First-principles data

PBE+D3(BJ) gives niningerite (magnesium sulfide) a cell volume (8 atoms) of 136.9 Å³ and a volume per atom of 17.11 Å³.

DFT-r2SCAN gives Pb5MgSeTe5 (P3m1) a cell volume of 389.5 Å³ and a number of atoms in the cell of 12.

DFT-HSE06 gives Hf3Zr2ScCoBi2 (Ama2) a cell volume of 774.1 Å³ and a number of formula units Z of 4.

SevenNet-l3i5 (machine-learned potential) gives La3BiO6 (R-3) a cell volume (hexagonal axes, Z = 6) of 1102 Å³.

PET-OMAD-S (machine-learned potential) gives Hf2ZrTiO8 (C222) a cell volume (24 atoms) of 318.5 Å³.

PBE+D3(BJ) predicts that Ag2PbSiO4 (Pmmm) has a cell volume of 101.3 Å³, a number of atoms in the cell of 8 and a volume per atom of 12.66 Å³.

DFT-PBE predicts that SnAl2HfO6 (P4/mmm) has a cell volume of 103.4 Å³ and a number of formula units Z of 1.

DFT-r2SCAN gives Y2Ti2Ge2N (I4/mmm) a cell volume (Z = 2) of 255.8 Å³.

DFT-PBE gives Sb2TiFeO6 (Pmm2) (remark: not the ground state) a cell volume of 138.3 Å³ and a number of formula units Z of 1.

CHGNet 0.3.0 (machine-learned potential) gives L10 CoPt a cell volume (Z = 1) of 26.78 Å³.

DFT-r2SCAN gives La7B (P63/mmc) a cell volume of 570.6 Å³ and a number of atoms in the cell of 16.

PET-MAD-S 1.6 (machine-learned potential) gives Cs3KF4 (Pm-3m) a cell volume of 204.6 Å³ and a number of formula units Z of 1.

DFT-r2SCAN predicts that Ti2Ta2N3 (Fmmm) has a cell volume (28 atoms) of 315.8 Å³.

BEEF-vdW gives Sr2Ca2Sb2Te (I4/mmm) a cell volume of 560.4 Å³ and a number of atoms in the cell of 14.

r2SCAN+rVV10 predicts that Na2GeSe3 (P21/c) has a cell volume of 621.6 Å³ and a number of formula units Z of 4.

DFT-r2SCAN gives Sr2Rh4BiAs3 (P-4m2) a cell volume (10 atoms) of 200.0 Å³.